Calculated properties

Ag4Cu3AuSb4 [I-42m] by GGA-PBEsol => unit cell volume (Z = 2) 452.1 Å³, volume per atom 18.84 Å³
rhombohedral cadmium metasilicate (CdSiO3) [R-3] by r²SCAN => unit cell volume (hexagonal axes) 310.2 Å³, number of atoms in the cell 30
monoclinic AgCuO2 [C2/m] by r²SCAN => unit cell volume 96.08 Å³, number of atoms in the cell 8
FeSiF6 [C2] by r2SCAN+U => unit cell volume 173.8 Å³, number of atoms in the cell 16
rhombohedral Sn2Se3Te [R3m] by r2SCAN+rVV10 => unit cell volume (hexagonal axes) 477.3 Å³, number of formula units Z 3, volume per atom 26.52 Å³
tetragonal BaSr4Au2O8 [I4/mmm] by r²SCAN => unit cell volume (Z = 2) 468.3 Å³
orthorhombic KAg2NbS4 [Pma2] by r2SCAN+rVV10 => unit cell volume 452.0 Å³, number of formula units Z 2
rhombohedral KNaPb2Br6 [R3] by PET-OMat-S (machine-learned potential) => unit cell volume (hexagonal axes) 1121 Å³, number of formula units Z 3
cubic PaRu3B [Pm-3m] by r²SCAN => unit cell volume (Z = 1) 72.70 Å³
hexagonal potassium magnesium orthovanadate (KMgVO4) [P63] by r²SCAN => unit cell volume 234.4 Å³, number of atoms in the cell 14
monoclinic ordered Sr0.5Ca0.5I0.5Br1.5 [P21/c] by r2SCAN+rVV10 => unit cell volume 784.8 Å³, number of atoms in the cell 24
hexagonal MgCuIn [P63/mmc] by GGA-PBEsol => unit cell volume (Z = 2) 107.2 Å³, volume per atom 17.86 Å³